Calculated properties

compound, symmetry, theory, energy above the convex hull [meV/atom], atomization energy per atom [eV atom⁻¹], theoretical density [g cm⁻³], ΔEf with SOC [eV atom⁻¹]
ScNbCo2Bi2, "Pmn21, orthorhombic", DFT-r2SCAN, 57, 4.35, 9.82, -0.223